Simulation summary

| Crystal | Space group | Theory | Result |
|---|---|---|---|
| SrGaSiH | P3m1 | r²SCAN | volume of the unit cell 74.76 Å³; number of formula units Z 1 |
| Ir2Pt | I4/mmm | r²SCAN | unit cell volume 87.55 Å³; number of formula units Z 2 |